DFT results

Within r2SCAN meta-GGA, LiYLuF7 in Amm2 is found to have a conventional cell volume of 328.5 Å³ and a number of atoms in the cell of 20.
Within PET-OMat-S (machine-learned potential), CrCo$_2$PdN in P4/mmm is found to have a conventional cell volume (Z = 1) of 55.32 Å³.
ReF4 in P42/mnm was studied in r2SCAN+rVV10, where its conventional cell volume (20 atoms) equals 257.8 Å³ and its volume per atom equals 12.89 Å³.
Within DFT-LDA, Sb$_2$InGaS$_6$ in R3 is found to have a conventional cell volume (hexagonal axes) of 667.6 Å³ and a number of formula units Z of 3.
Within r2SCAN+D3(BJ), Mg$_2$SeTe in P3m1 is found to have a conventional cell volume of 117.4 Å³ and a number of formula units Z of 1.
arsenopyrite-type FeAsTe was studied in r2SCAN meta-GGA, where its conventional cell volume (12 atoms) equals 215.0 Å³.
Within r2SCAN meta-GGA, TiFe$_2$Ge$_2$ in I4/mmm is found to have a conventional cell volume (Z = 2) of 145.4 Å³ and a volume per atom of 14.54 Å³.
GaP$_3$N$_6$ in P1 was studied in r2SCAN+rVV10, where its conventional cell volume (40 atoms) equals 428.0 Å³ and its volume per atom equals 10.70 Å³.
Within r2SCAN+rVV10, KAgYBr5 in C2/c is found to have a conventional cell volume of 1058 Å³ and a number of atoms in the cell of 32.
Within PET-OMat-S (machine-learned potential), CoCuSnBi in P3m1 is found to have a conventional cell volume of 76.81 Å³ and a number of formula units Z of 1.
AlGa$_3$N$_4$ in P$\bar{4}$3m was studied in DFT (PBEsol), where its conventional cell volume (8 atoms) equals 89.20 Å³ and its volume per atom equals 11.15 Å³.
Within rev-vdW-DF2, B$_2$NAs in P3m1 is found to have a conventional cell volume (Z = 1) of 39.59 Å³ and a volume per atom of 9.896 Å³.
Within DFT (PBEsol), CaLa$_3$Pd$_2$Zn$_4$ in C2 is found to have a conventional cell volume of 437.3 Å³ and a number of formula units Z of 2.
WMo$_6$ in I4/mmm was studied in EAM (force field), where its conventional cell volume equals 219.8 Å³ and its number of formula units Z equals 2.
InAlSe$_2$ in I4/mcm was studied in r2SCAN+rVV10, where its conventional cell volume equals 405.4 Å³, its number of formula units Z equals 4 and its volume per atom equals 25.34 Å³.
Within r2SCAN meta-GGA, BaAu$_2$Al$_2$ in I4/mmm is found to have a conventional cell volume (10 atoms) of 234.9 Å³ and a volume per atom of 23.49 Å³.
Within r2SCAN meta-GGA, HfRh3 in Pm-3m is found to have a conventional cell volume (4 atoms) of 60.03 Å³ and a volume per atom of 15.01 Å³.
Within PBE+D3(BJ), ScB$_7$N$_8$ in Amm2 is found to have a conventional cell volume of 306.9 Å³, a number of formula units Z of 2 and a volume per atom of 9.591 Å³.
Within DFT (PBEsol), CdMg$_6$Se$_3$Te$_4$ in R3m is found to have a conventional cell volume (hexagonal axes, 42 atoms) of 1272 Å³.
NaCl-type RaO was studied in PET-MAD-S 1.6 (machine-learned potential), where its conventional cell volume equals 186.3 Å³ and its number of formula units Z equals 4.
Within MACE-MPA-0 (machine-learned potential), Zr5Sn3O16 in P1 is found to have a conventional cell volume (Z = 1) of 279.6 Å³ and a volume per atom of 11.65 Å³.
Within SevenNet-l3i5 (machine-learned potential), Mn$_2$Ni$_5$Co in P3m1 is found to have a conventional cell volume of 84.61 Å³ and a number of formula units Z of 1.
Mo$_{24}$Si$_7$P in Im$\bar{3}$ was studied in r2SCAN meta-GGA, where its conventional cell volume (Z = 2) equals 929.9 Å³.
Within DFT (PBE), Cs3PO4 in Cc is found to have a conventional cell volume of 750.4 Å³ and a number of formula units Z of 4.
Within PET-OMAD-S (machine-learned potential), HgCdSe2 in P3m1 is found to have a conventional cell volume of 113.9 Å³ and a number of formula units Z of 1.
Within CHGNet 0.3.0+D3(BJ) (machine-learned potential), C20H8Cl4N2 in P21/c is found to have a conventional cell volume (68 atoms) of 783.2 Å³ and a volume per atom of 11.52 Å³.
InAlS$_2$ in P$\bar{1}$ was studied in r2SCAN-L, where its conventional cell volume equals 197.8 Å³, its number of atoms in the cell equals 8 and its volume per atom equals 24.72 Å³.
TaIr$_2$RuSi$_2$ in I4mm was studied in OFR2, where its conventional cell volume (24 atoms) equals 327.2 Å³.
Within Stillinger-Weber (force field), CdZnSe$_2$ in P3m1 is found to have a conventional cell volume of 100.4 Å³ and a number of formula units Z of 1.
TiNbSb in I4mm was studied in r2SCAN+SOC, where its conventional cell volume equals 111.5 Å³ and its number of formula units Z equals 2.
Within r2SCAN meta-GGA, Co$_4$Ni$_2$Ir$_3$ in C2/m is found to have a conventional cell volume of 217.6 Å³ and a number of atoms in the cell of 18.
K$_2$BaAs$_2$ in I4/mmm was studied in HSE06 hybrid DFT, where its conventional cell volume equals 327.9 Å³, its number of atoms in the cell equals 10 and its volume per atom equals 32.79 Å³.